DFT results

Sc2Se3 (space group P-31c)
functional: r²SCAN
average longitudinal optical (LO) phonon energy: 36 meV

Ca2NH (space group Fd-3m)
functional: r²SCAN
average longitudinal optical (LO) phonon energy: 84 meV

SrGaAsO (space group P63mc)
functional: r²SCAN
average longitudinal optical (LO) phonon energy: 38 meV

BaZnOS (space group Cmcm)
functional: r²SCAN
average longitudinal optical (LO) phonon energy: 39 meV

Pr2Ti2O5S2 (space group I4/mmm)
functional: r²SCAN
average longitudinal optical (LO) phonon energy: 57 meV

Ca5Ga2As6 (space group Pbam)
functional: r²SCAN
average longitudinal optical (LO) phonon energy: 28 meV

Na2SrV4O12 (space group P4/nbm)
functional: r²SCAN
average longitudinal optical (LO) phonon energy: 52 meV

Ag2MgGeTe4 (space group I-42m)
functional: r2SCAN+rVV10 and r2SCAN
average longitudinal optical (LO) phonon energy: 24 meV

c-Na3SbS4
functional: r²SCAN
average longitudinal optical (LO) phonon energy: 21 meV

YBi(BO3)2 (space group R-3)
functional: r²SCAN
average longitudinal optical (LO) phonon energy: 55 meV

chalcopyrite LiInTe2
functional: r2SCAN+rVV10 and r2SCAN
average longitudinal optical (LO) phonon energy: 22 meV

MgHg2S3 (space group Imm2)
functional: r2SCAN+rVV10 and r2SCAN
average longitudinal optical (LO) phonon energy: 26 meV

AlPSe2S2 (space group P222)
functional: r2SCAN+rVV10 and r2SCAN
average longitudinal optical (LO) phonon energy: 50 meV

LaCu2ScO2Se2 (space group P4mm)
functional: r²SCAN
average longitudinal optical (LO) phonon energy: 30 meV

LaCuSeS (space group P21/c)
functional: r²SCAN
average longitudinal optical (LO) phonon energy: 26 meV

Sb2Te5 (space group C2/m)
functional: r2SCAN+rVV10 and r2SCAN
average longitudinal optical (LO) phonon energy: 14 meV